First-principles data

Compound & Space group & Case & Theory & Relative energy taking the Cm atomic ordering with 46% unlike-species pairs as zero [meV atom⁻¹] \\
\hline
triclinic Mg$_{2}$CuInSe$_{4}$ & P1, No. 1 & ordered P1 structure with 50% unlike-atom pairs & r²SCAN & 9.600 \\